DFT results

Compound	Space group	Case	measured	Functional	Remark	Result
Sr2RhCdN	P4/mmm	-2% uniaxial strain along [001]	-	MN15-L	-	mean density of states in a window of roughly ±0.2 eV centred on E_F 0.410 states/eV per atom
Pb₂Sb₂O₄ICl	Amm2, #38	-	-	DFT (r2SCAN)	-	directionally averaged hole effective mass (harmonic mean) 2.244 m_0; Voigt–Reuss–Hill shear modulus 21.63 GPa; aggregate Young's modulus Y (VRH) 55.21 GPa; mixing energy relative to PbSbO₂I and PbSbO₂Cl in the Cmcm structure 15.81 meV per atom; ν (Hill average) 0.277; aggregate compressional wave velocity V_P 3.160 km s⁻¹
Mn₄B₂S₆O₂₅	P-3, #147	-	-	r2SCAN+U shifted to the HSE06 gap	-	direct absorption onset at α = 1 μm⁻¹ 6.70 eV; theoretical absorption edge offset above E_g 0.10 eV; direct absorption onset at α = 10 μm⁻¹ 8.00 eV; direct contribution to the absorption coefficient at 589 nm 0.00 per μm; ideal solar cell efficiency η (thickness L = 0.5 μm, direct absorption) 0.0 %
MgNi₂O₃	P4/mmm, #123	-	-	r2SCAN+U	-	magnetization M 0.00 μB per atom
Gd₃ONTe₂	Pnma, #62	-	-	DFT (r2SCAN)	-	theoretical band-gap energy 1.32 eV
RbAgAlF₆	C2, #5	-	-	DFT (r2SCAN)	without LO-TO splitting	highest phonon wavenumber at q = 0 (without LO–TO splitting) 617 cm-1
KCe(NH₂)₄	C2/c, #15	-	-	DFT (r2SCAN)	-	hole effective mass along the c axis 28 m_0
CrCu₂	I4/mmm, #139	-	-	optB88-vdW	not the ground state; doubtful	theoretical band-gap energy 0.00 eV
KInMo₂O₈	P-3m1, #164	-	-	HSE06+BSE	-	lowest direct exciton binding energy 2.419 eV; optical gap (lowest bright exciton) 4.024 eV; index of refraction n at a wavelength of 589 nm accounting for electron-hole attraction 1.827
MgCoFe₄O₈	R3m, #160	-	-	r2SCAN+U	-	depth of the other spin channel's band edge below the valence band maximum 0.78 eV; opposite-spin conduction band edge above the CBM 0.43 eV
Mg₂SnS₄	Pnma, #62	interstitial Sn (Snᵢ)	-	hybrid DFT (HSE06)	further charges may be stable	ε(3+/4+) − E_v 0.64 eV; E_c − ε(3+/4+) 2.60 eV; ε(2+/3+) − E_v 0.70 eV; E_c − ε(2+/3+) 2.54 eV; ε(0/2+) − E_v 2.01 eV; E_c − ε(0/2+) 1.24 eV
BaAg₂ZrS₄	I222, #23	-	-	r2SCAN and r2SCAN+rVV10	-	clamped-ion dielectric permittivity ε(∞) 6.52; ionic part of the relative permittivity 6.20; index of refraction (n) 2.55; Δn 0.080; sub-bandgap reflectance 0.191; α_e 30.6 Å³ per formula unit
chalcopyrite copper gallium ditelluride	I-42d, #122	Li-on-Ga substitution (Li_Ga), 1/8 substitution	undoped CuGaTe2 (chalcopyrite, I-42d): band gap = 1.23 eV	r2SCAN+D3(BJ)	-	theoretical largest energy gap near the Fermi level 0.845 eV; theoretical energy gap between occupied and unoccupied states 0.000 eV
Tl₂PbMo₂O₈	R-3m, #166	electrons in the conduction band	-	r2SCAN + SOC	-	maximum PF/τ at 300 K 7.8 ×10¹⁰ W/(m K² s); maximum PF/τ at 600 K 14 ×10¹⁰ W/(m K² s); maximum PF/τ at 900 K 17 ×10¹⁰ W/(m K² s)
Sr₂MgNi₃As₄	P-4m2, #115	-	-	DFT (r2SCAN)	-	plasma energy 3.32 eV; rms electron group velocity at E_F 4.48 ×10⁵ m/s; product of resistivity and mean free path 20.8 ×10⁻¹⁶ Ω m²; min. plasma freq. 2.18 eV; largest principal value of ω_p 3.77 eV; resistivity–mean free path product along the best axis 16.3 ×10⁻¹⁶ Ω m²
Mn₂Zn₂N	P4/mmm, #123	-	-	MGGAC	-	mean density of states in a window of roughly ±0.2 eV centred on E_F 0.603 states/eV per atom; spin polarization P close to the Fermi level -49.69 %; largest local magnetic moment (spin contribution) 3.936 μB